Simulation summary

MnHf₂TaN₅ (C2) by r2SCAN → unit-cell volume 453.6 Å³, number of formula units Z 4
Hf3Mo2ReGe3 (Amm2) by r2SCAN → unit-cell volume 302.9 Å³, number of atoms in the cell 18
Cu2FeF6 (C2/c) by r²SCAN+U → unit-cell volume 418.3 Å³, number of formula units Z 4
FeOCl-type ZrNBr by r²SCAN+rVV10 → unit-cell volume 129.2 Å³, number of atoms in the cell 6, volume per atom 21.53 Å³
Ho₂NiTe₂ (P-4m2) by r2SCAN → unit-cell volume (5 atoms) 118.1 Å³, volume per atom 23.63 Å³
TlCeFeS₃ (Cmcm) by r²SCAN+rVV10 → unit-cell volume (Z = 4) 602.2 Å³, volume per atom 25.09 Å³
Zn₃Al₅ (R-3m) by HSE06 → unit-cell volume (hexagonal axes, 24 atoms) 384.4 Å³, volume per atom 16.02 Å³
sarcopside-type Ni₃(PO₄)₂ by r²SCAN+rVV10 → unit-cell volume (26 atoms) 271.2 Å³
alpha-Bi₂Se₃ by HSE06+D3 → unit-cell volume (hexagonal axes, 15 atoms) 436.6 Å³
Cr2Ta2O11 (R-3m) by r²SCAN+rVV10 → unit-cell volume (hexagonal axes, 45 atoms) 629.5 Å³
ZrPdAgSn (F-43m) by AM05 → unit-cell volume 291.0 Å³, number of formula units Z 4, volume per atom 18.18 Å³
Hf3P (I-4) by PBEsol → unit-cell volume (32 atoms) 591.2 Å³
NaBa₂Sr₂B₃N₆ (Fmmm) by PBEsol → unit-cell volume 893.6 Å³, number of formula units Z 4
Fe₂B (Fddd) by PBE → unit-cell volume (48 atoms) 431.0 Å³, volume per atom 8.980 Å³
Ba5Ti2Tc2O13 (Cmcm) by r2SCAN → unit-cell volume (88 atoms) 1210 Å³
CoSnCl5F (P1) by HISS → unit-cell volume 173.4 Å³, number of atoms in the cell 8, volume per atom 21.68 Å³